DFT results

## InZn2AgSe4 (space group No. 121)
AM05 results
cell volume (16 atoms): 410.0 Å³

## TiBi2MgO6 (space group No. 148)
SevenNet-0+D3(BJ) (machine-learned potential) results
cell volume V (hexagonal axes): 370.3 Å³
number of formula units Z: 3

## NbPo2 (space group No. 12)
r2SCAN+rVV10 results
cell volume (54 atoms): 1572 Å³

## Hf2CSb (space group No. 194)
DFT (r2SCAN) results
unit cell volume (Z = 2): 138.7 Å³

## InGeGaSe3 (space group No. 42)
HISS results
unit cell volume: 551.4 Å³
number of formula units Z: 4

## TiMgO3 (space group No. 140)
MACE-MPA-0 (machine-learned potential) results
cell volume: 214.2 Å³
number of formula units Z: 4
volume per atom: 10.71 Å³

## Ta5Si6 (space group No. 127)
DFT (r2SCAN) results
unit-cell volume (22 atoms): 332.9 Å³
volume per atom: 15.13 Å³

## Sc2GaAlN4 (space group C2/m)
DFT (PBEsol) results
volume of the unit cell: 160.1 Å³
number of formula units Z: 2

## Co5Fe4Ge3 (space group No. 44)
DFT (r2SCAN) results
unit cell volume: 275.8 Å³
number of formula units Z: 2
volume per atom: 11.49 Å³

## Al4Sc3YN8 (space group No. 166)
PET-MAD-S 1.6+D3(BJ) (machine-learned potential) results
volume of the conventional unit cell (hexagonal axes): 482.7 Å³
number of atoms in the cell: 48
volume per atom: 10.06 Å³

## Hf5Sb4 (space group No. 193)
hybrid DFT (HSE06) results
cell volume (18 atoms): 388.2 Å³
volume per atom: 21.57 Å³

## Rh6Mg5Te (space group No. 65)
DFT (r2SCAN) results
unit-cell volume: 360.2 Å³
number of atoms in the cell: 24
volume per atom: 15.01 Å³

## ScSe5 (space group No. 63)
DFT (LDA) results
volume of the conventional unit cell (Z = 4): 576.0 Å³

## Ge3Si4C3 (space group R3m)
DFT (r2SCAN) results
unit cell volume (hexagonal axes): 449.7 Å³
number of atoms in the cell: 30

## V2Ta4SrO16 (space group No. 38)
PBE+U results
cell volume V (Z = 2): 579.6 Å³
volume per atom: 12.60 Å³

## NbNaTe2 (space group No. 187)
r2SCAN+rVV10 results
cell volume (Z = 1): 101.1 Å³